First-principles data

According to DFT (PBEsol), the (11-20) surface of CsCd4As3 (R-3m) (6.7 Å film) has a DOS near E_F (about ±0.2 eV) of 0.160 states/eV per atom.
According to DFT-LDA, TiN (titanium nitride) (#225) (on the lattice of HfN) has a DOS near E_F (about ±0.2 eV) of 0.527 states/eV per atom, a mean Fermi velocity ⟨v_F⟩ of 5.935 10⁵ m/s, a Voigt–Reuss–Hill shear modulus of 112.2 GPa, an E_Hill of 255.6 GPa, a C11 of 224.6 GPa and a C12 of 64.79 GPa. Experiment gives unstrained TiN (Fm-3m) a Young's modulus of 350 GPa. Experiment gives unstrained TiN (cubic, Fm-3m) a shear modulus of 192 GPa, a C11 of 625 GPa and a C12 of 165 GPa.
At the DFT (PBEsol) level, CaGa2Sb2 (#166) shows a DOS near E_F (about ±0.2 eV) of 0.075 states/eV per atom.
According to DFT (PBEsol), rock-salt yttrium monoselenide (#225) has a DOS near E_F (about ±0.2 eV) of 0.495 states/eV per atom, a mean Fermi velocity ⟨v_F⟩ of 8.500 10⁵ m/s, a free-carrier plasma energy averaged over all directions of 6.513 eV and a direction-averaged ρλ of 10.47 10⁻¹⁶ Ω m².
At the DFT (PBE) level, B2 MgY (+1.6% uniaxial strain along [110]) shows a DOS near E_F (about ±0.2 eV) of 1.237 states/eV per atom and a mean Fermi velocity ⟨v_F⟩ of 2.890 10⁵ m/s.
According to DFT-LDA, CsCl-type ruthenium monosilicide has a DOS near E_F (about ±0.2 eV) of 0.112 states/eV per atom.
At the PBE+D2 level, FeCoPdNi (Pmmm) shows a DOS near E_F (about ±0.2 eV) of 0.720 states/eV per atom, a spin polarization near the Fermi level of -61.14 % and a largest on-site spin moment of 2.907 μ_B.
According to DFT (PBEsol), the (10-10) surface of Ag2F (silver subfluoride) (#164) (12.5 Å film) has a DOS near E_F (about ±0.2 eV) of 0.110 states/eV per atom.